First-principles data

ordered Sn$_{0.375}$Ge$_{0.625}$ (P-43m, No. 215)
functional: PET-OMat-S (machine-learned potential)
formation energy: 0.04 eV per atom

As1 Bi1 O3 (P2$_{1}$/m, No. 11)
functional: hybrid DFT (HSE06)
calculated smallest direct band-gap energy E$_{g}$,dir: 3.77 eV
bandgap calculated with spin–orbit coupling (SOC): 2.30 eV
calculated direct gap E$_{g}$,dir with spin-orbit coupling included: 3.43 eV

La3 Pt2 Zn4 (C2/m, No. 12)
functional: DFT (r2SCAN)
average La Bader charge: 1.50 e
average Pt Bader charge: -1.57 e
average Zn Bader charge: -0.34 e

Sc4CoZnGa2 (R-3m), neutral Co-on-Zn antisite, 32-atom cell
functional: PBEsol+DMFT
highest long-lived on-site d-electron moment in the paramagnetic (PM) phase: 0.896 μ_B
max. d-shell μ$_{inst}$: 1.629 μ_B

Y3AgZn2 (P4/mmm)
functional: DFT (r2SCAN)
V/N: 23.0 Å^3/atom

Fe1 Rh2 W1 (I4/mmm, No. 139)
functional: DFT (r2SCAN)
net spin moment: 0.70 μB per atom

O6 Sn3 W1 (C2/c, No. 15)
functional: MPB, on r2SCAN+rVV10 with the gap of HSE06
shortest anomalous-dispersion wavelength λ$_{min}$ of a waveguide: 821 nm

wurtzite AlN (P6$_{3}$mc, No. 186), geometry optimized with r2SCAN
functional: HISS
calculated energy gap: 6.62 eV
lab value: band gap = 6.1 eV (wurtzite, 0 K)

Gd3In (Pm-3m)
functional: DFT (r2SCAN)
formation energy: -0.38 eV per atom

Au1 Nb1 (Cmme, No. 67)
functional: DFT (r2SCAN)
ε″ (interband, 0.5 eV): 47
ε″ (interband, 0.75 eV): 38
ε″ (interband, 1 eV): 35
ε″ (interband, 1.25 eV): 36
ε″ (interband, 1.5 eV): 30
ε″ (interband, 2 eV): 21

Er6 I10 Ir1 (P-1, No. 2)
functional: r2SCAN+rVV10
remark: 4f levels left out
energy above the ground-state hull: 0.0 meV per atom
theoretical density: 6.73 g/cc
spin-orbit-corrected formation energy per atom: -1.442 eV per atom

Sc3BiSeS (Pmmm), 1 + 1 superlattice
functional: DFT (r2SCAN)
average distance between Se and its 6 nearest neighbours: 2.763 Å

hexagonal vanadium aluminum carbide (0001) covered by tetragonal tin(101)
functional: r2SCAN+rVV10
work of separation (WoS): 3.38 J m⁻²
minimum interfacial distance: 2.73 Å
work function of Sn minus that of V$_{2}$AlC: -0.555 eV

amorphous alumina with a largely disordered PtSc overlayer, interfacial oxygen 2 nm⁻²
functional: r2SCAN with HSE06 band edges
remark: a learned potential made the glass; doubtful
hole Schottky barrier: 4.856 eV

Ca2 In1 Ir3 (R-3m, No. 166), (01-15) face
functional: DFT (r2SCAN)
E$_{vac}$ − E$_{F}$: 3.69 eV

4H-AgI (P6$_{3}$mc, No. 186), ultrathin sheet, 2-layer
functional: PET-OMat-S+D3(BJ) (machine-learned potential)
cleaving energy: 0.28 J m⁻²